DFT results

[r²SCAN + SOC] Ag2ZnSnS4 [No. 121], electrons as charge carriers (remark: The undoped crystal's own electrons and holes change the coefficient by 10 μV/K or more up to 10¹⁸ per cm³ at 900 K, and the second set's often at heavier doping and lower temperature too. Those values hang on the gap, and on giving electrons and holes the same relaxation time. r2SCAN usually makes a gap too narrow. HSE06 gives these bands a gap of 1.34 eV): peak thermoelectric power factor per relaxation time at 300 K = 1.5 ×10¹⁰ W/(m K² s), peak thermoelectric power factor per relaxation time at 600 K = 4.1 ×10¹⁰ W/(m K² s), peak thermoelectric power factor per relaxation time at 900 K = 8.8 ×10¹⁰ W/(m K² s)
[HSE06 + SOC] Mg2C3 [No. 12], valence-band holes: peak thermoelectric power factor per relaxation time at 300 K = 24 ×10¹⁰ W/(m K² s), peak thermoelectric power factor per relaxation time at 600 K = 62 ×10¹⁰ W/(m K² s), peak thermoelectric power factor per relaxation time at 900 K = 95 ×10¹⁰ W/(m K² s)
[r²SCAN + SOC] SrCu4Sn2 [No. 140], electrons as charge carriers (remark: The undoped crystal's own electrons and holes change the coefficient by 10 μV/K or more up to 10²¹ per cm³ at 300 K, up to 10²¹ at 600 K and up to 10²¹ at 900 K, and the second set's often at heavier doping and lower temperature too. Those values, of which some even have their sign reversed, hang on the overlap, and on giving electrons and holes the same relaxation time. r2SCAN can close a real gap): peak thermoelectric power factor per relaxation time at 300 K = 0.089 ×10¹⁰ W/(m K² s), peak thermoelectric power factor per relaxation time at 600 K = 0.26 ×10¹⁰ W/(m K² s), peak thermoelectric power factor per relaxation time at 900 K = 0.61 ×10¹⁰ W/(m K² s)
[HSE06 + SOC] Ba(AsF6)2 [No. 1], electrons as charge carriers: peak thermoelectric power factor per relaxation time at 300 K = 3.8 ×10¹⁰ W/(m K² s), peak thermoelectric power factor per relaxation time at 600 K = 9.7 ×10¹⁰ W/(m K² s), peak thermoelectric power factor per relaxation time at 900 K = 15 ×10¹⁰ W/(m K² s)